Formula  Space group  System  Functional  Remark  no. of unpaired e⁻ (charge +1)  no. of unpaired e⁻ (charge 0)
Ti3W(PO4)6  R3  F on O's site, site 9b at 0.02 0.82 0.05  r²SCAN with HSE06 band edges  further charges may be stable  0.00  1